| compound | symmetry | method | remark | result |
|---|---|---|---|---|
| La2Zn2AsSbO2 | P4mm | MACE-MPA-0 (machine-learned potential) | - | cell volume V 162.1 Å³; number of atoms in the cell 8; volume per atom 20.26 Å³ |
| GeSnO₂ | P4mm, #99 | r²SCAN+rVV10 | - | cell volume V 61.40 Å³; number of atoms in the cell 4 |
| MnFeCo₂₀Ni₂ | Amm2, #38 | r²SCAN | doubtful | cell volume V 520.4 Å³; number of formula units Z 2; volume per atom 10.84 Å³ |
| Na₄MgAlAs₃ | P2₁/c, #14 | r²SCAN | - | cell volume V (36 atoms) 781.6 Å³ |
| SnPbS₂ | P-3m1, #164 | r²SCAN+rVV10 | - | cell volume V 102.2 Å³; number of formula units Z 1; volume per atom 25.55 Å³ |
| CuAl2-type iron distannide | - | r²SCAN | - | cell volume V (Z = 4) 231.2 Å³ |
| Zr2GaSi2Sb | Cmcm | r²SCAN | - | cell volume V 456.0 Å³; number of formula units Z 4; volume per atom 19.00 Å³ |
| MgZrIrIn | F-43m, #216 | HSEsol | - | cell volume V 278.2 Å³; number of formula units Z 4; volume per atom 17.39 Å³ |
| CdSn₃O₄ | Pmm2, #25 | PBE+D3(BJ) | - | cell volume V 137.0 Å³; number of atoms in the cell 8; volume per atom 17.13 Å³ |
| ZrNiSi₂ | Pmn2₁, #31 | BEEF-vdW | - | cell volume V 115.8 Å³; number of atoms in the cell 8 |
| Li₅OCl₃ | P4/mmm, #123 | r²SCAN | - | cell volume V 126.5 Å³; number of atoms in the cell 9 |
| Ni2O3 | Fdd2 | r²SCAN+U | - | cell volume V 355.6 Å³; number of formula units Z 8 |